Ba2CeFeO6 (Fm-3m, #225); r²SCAN+U; states at the Fermi level per eV per atom of its element (Ba 5d) 0.004; states at the Fermi level per eV per atom of its element (Ce 5d) 0.037; states at the Fermi level per eV per atom of its element (Ce 4f) 0.28; states at the Fermi level per eV per atom of its element (Fe 3d) 0.37; states at the Fermi level per eV per atom of its element (O 2p) 0.22
Pb5SnS4Se2 (P-3m1), +2.4% biaxial strain in the (11-20) plane, other dimensions held; r2SCAN; lowest optical phonon at the zone centre (negative if imaginary) -83.52 cm⁻¹
La4Ir3 (I-43d); r2SCAN; electrons per atom (filled shells, La 5d) 2.1; band centre from the Fermi level (filled shells, La 5d) -2.48 eV; electrons per atom (filled shells, La 4f) 0.2; band centre from the Fermi level (filled shells, La 4f) -1.98 eV; electrons per atom (filled shells, Ir 5d) 8.1; band centre from the Fermi level (filled shells, Ir 5d) -2.22 eV
GdTi0.375Sc0.625O3 (Pnma), random alloy; r²SCAN+U; formation energy -3.76 eV/atom
ordered CdS0.6Se0.4 (Immm, #71), (100) surface, 7.7-Å-thick slab; SCAN+rVV10 (remark: doubtful: it includes the strain energy of another functional's geometry); surface energy 0.75 J/m2
CuPt-ordered In0.5Al0.5P (R3m, #160), +1% uniaxial deformation along [0001]; MACE-MPA-0 (machine-learned potential); volume 23.7 Å³/atom
MgPd4Zn2Ga (P4/mmm, #123); r2SCAN; bulk modulus 143 GPa
K4InCl5 (C2/m, #12); r²SCAN+rVV10; elastic constant (C46) -6.6 GPa
BiInO3 (Pcca, #54); r²SCAN shifted to the HSE06 gap; computed onset above band gap 0.52 eV; onset of direct absorption at 10 per μm 4.00 eV; direct absorption at 589 nm 0.00 per μm; efficiency of an ideal solar cell 0.5 μm thick by direct absorption 3.4 %
Nb4Mn5Al (P4/mmm, #123); r2SCAN; site moments (Al) -0.11 μB
ZrVSi (I4/mmm, #139); r2SCAN; mean Bader basin volume (Zr) 15.1 Å³; mean Bader basin volume (V) 12.6 Å³; mean Bader basin volume (Si) 21.7 Å³
Sr2SnIrO6 (C2/m, #12); PBEsol (remark: without LO-TO splitting); highest zone-center phonon frequency 706 cm-1